Simulation summary

According to EAM (force field), Cu$_4$Al in P2$_1$3 has a volume of the conventional unit cell (20 atoms) of 263.1 Å³.

At the PBE level, CuTaO$_3$ in Cmcm shows a volume of the conventional unit cell (Z = 4) of 328.8 Å³.

At the r2SCAN level, NaCdAsO$_4$ in Pnma shows a volume of the conventional unit cell of 383.3 Å³, a number of formula units Z of 4 and a volume per atom of 13.69 Å³.

According to AM05, HfNi$_6$Sn in P$\bar{6}$m2 has a volume of the conventional unit cell (Z = 1) of 99.32 Å³.

According to r²SCAN+rVV10, Cu$_4$SiP$_8$ in I4$_1$/a has a volume of the conventional unit cell (Z = 4) of 837.7 Å³ and a volume per atom of 16.11 Å³.

At the r²SCAN+rVV10 level, Cs2CuPaS4 in Fddd shows a volume of the conventional unit cell (64 atoms) of 2139 Å³.

At the LDA level, L12 TiNi3 in Pm-3m shows a volume of the conventional unit cell (Z = 1) of 43.62 Å³.

According to r²SCAN+rVV10, PdBrCl in C2/m has a volume of the conventional unit cell of 296.8 Å³, a number of formula units Z of 4 and a volume per atom of 24.73 Å³.

According to LDA, Na2ZnCl4 in Cmmm has a volume of the conventional unit cell of 304.0 Å³ and a number of atoms in the cell of 14.

According to r2SCAN, PdGa5Al3O14 in Cm has a volume of the conventional unit cell of 479.3 Å³ and a number of atoms in the cell of 46.

At the SevenNet-l3i5+D3(BJ) (machine-learned potential) level, K$_2$Na$_2$PbO$_4$ in C2/m shows a volume of the conventional unit cell (Z = 2) of 306.4 Å³.

At the r2SCAN level, URh2Si2 in I4/mmm shows a volume of the conventional unit cell (10 atoms) of 164.3 Å³.

At the MACE-MPA-0 (machine-learned potential) level, Pb$_3$CdSn$_2$S$_6$ in Cmmm shows a volume of the conventional unit cell (Z = 2) of 612.0 Å³.

At the PBEsol level, dhcp Pd shows a volume of the conventional unit cell (4 atoms) of 58.31 Å³ and a volume per atom of 14.58 Å³.

According to PBEsol, Ta$_4$Mo$_5$ in Fmmm has a volume of the conventional unit cell (Z = 4) of 584.6 Å³.

At the PBEsol level, Sc8Te3Se9 in C2 shows a volume of the conventional unit cell (40 atoms) of 978.0 Å³ and a volume per atom of 24.45 Å³.

According to r2SCAN, PtAlPb in F$\bar{4}$3m has a volume of the conventional unit cell of 254.0 Å³ and a number of formula units Z of 4.

According to PBE, MgCuO2 in Pm has a volume of the conventional unit cell (16 atoms) of 198.4 Å³.

At the rSCAN level, Zr2Tl in I4/mmm shows a volume of the conventional unit cell (6 atoms) of 138.1 Å³ and a volume per atom of 23.02 Å³.

According to PBEsol, AuPd$_2$ in Immm has a volume of the conventional unit cell of 91.93 Å³ and a number of formula units Z of 2.

At the PET-OMat-S (machine-learned potential) level, Al$_2$B$_3$P$_5$ in Cm shows a volume of the conventional unit cell of 300.6 Å³ and a number of atoms in the cell of 20.

At the r2SCAN level, Ba$_5$Cu$_{42}$P$_{10}$ in P4/mmm shows a volume of the conventional unit cell of 858.4 Å³ and a number of atoms in the cell of 57.

According to PBE, SnGeSi$_4$N$_8$ in Pm has a volume of the conventional unit cell of 168.1 Å³ and a number of formula units Z of 1.

At the r²SCANh level, Cs4Cd6S9 in P1 shows a volume of the conventional unit cell (19 atoms) of 568.3 Å³.

According to SevenNet-0 (machine-learned potential), HfSnO$_4$ in P$\bar{4}$2$_1$m has a volume of the conventional unit cell (Z = 2) of 152.4 Å³.

According to r2SCAN, AgTa$_2$O$_6$ in Pbcn has a volume of the conventional unit cell (36 atoms) of 445.0 Å³.

According to SevenNet-0 (machine-learned potential), Zr4Ir4Si3Ge in Pm has a volume of the conventional unit cell of 198.7 Å³ and a number of formula units Z of 1.

At the HSE06 level, KRbCrH$_5$ in Pmmm (remark: not the ground state) shows a volume of the conventional unit cell of 137.1 Å³ and a number of atoms in the cell of 8.

At the PBEsol level, CaOCl in C2/m shows a volume of the conventional unit cell (Z = 4) of 240.1 Å³ and a volume per atom of 20.00 Å³.

At the r2SCAN level, Hf$_3$TaC in Pm$\bar{3}$m shows a volume of the conventional unit cell (5 atoms) of 90.68 Å³.

At the vdW-DF3-opt1 level, ZrPt2S2Te4 in P3m1 shows a volume of the conventional unit cell of 210.9 Å³, a number of formula units Z of 1 and a volume per atom of 23.43 Å³.

At the r²SCAN+D4 level, RhO(OH) in Fdd2 shows a volume of the conventional unit cell of 521.6 Å³, a number of atoms in the cell of 64 and a volume per atom of 8.150 Å³.